With the study of a defect (r²SCAN, along one configuration coordinate), we obtain for germanium-site iron (Fe(Ge)) in scheelite-type HfGeO4 a defect luminescence FWHM at 300 K of 0.73 eV and a defect Huang-Rhys factor S of 13.9.

Calculations on N on Se's site in Te2SeO7 in Pmn21 with the study of a defect (r²SCAN+rVV10, along one configuration coordinate) yield a defect luminescence FWHM at 300 K of 0.65 eV and a defect Huang-Rhys factor S of 17.2.